compound  theory  remark  electron barrier [eV]  hole barrier [eV]
PtSi on top of BP(110)  r2SCAN with HSE06 band edges  this method failed a lab check: a barrier's change between two contacts on one III–V crystal; this method failed a lab check: a barrier's change between two nitrides or other such compounds on Si or Ge  1.44  0.507